DFT results

1. YBaCuFeO5 (space group P4mm): PET-OMat-S (machine-learned potential) (remark: not the ground state) cell volume 121.4 Å³, number of atoms in the cell 9
2. NNaSeZr (space group Pmmn): r²SCAN+rVV10 cell volume (8 atoms) 148.2 Å³
3. GdGeSc (space group I4/mmm): DFT (r2SCAN) cell volume 283.1 Å³, number of atoms in the cell 12
4. TaMoO4 (space group I41md): DFT (r2SCAN) cell volume 284.6 Å³, number of atoms in the cell 24, volume per atom 11.86 Å³
5. In3La (space group Pm-3m): DFT (r2SCAN) cell volume 108.5 Å³, number of atoms in the cell 4
6. O2PbZn (space group P63mc): DFT (r2SCAN) cell volume 430.3 Å³, number of formula units Z 6
7. AsGa2P (space group P3m1): GFN1-xTB (tight binding) cell volume (4 atoms) 92.76 Å³
8. AuBa2NRh (space group P4/mmm): LAK cell volume (Z = 1) 132.4 Å³
9. Cd3MgS2Se2Te4Zn4 (space group P1): hybrid DFT (HSE06) cell volume 441.1 Å³, number of formula units Z 1, volume per atom 27.57 Å³
10. cubic ruthenium ditelluride: optB86b-vdW cell volume 266.5 Å³, number of formula units Z 4, volume per atom 22.21 Å³
11. RbIBr2 (space group R-3m): DFT (PBEsol) cell volume (hexagonal axes) 637.2 Å³, number of atoms in the cell 12
12. Rb2NbSeBr3Cl2 (space group Fmm2): DFT (PBEsol) cell volume (Z = 4) 1094 Å³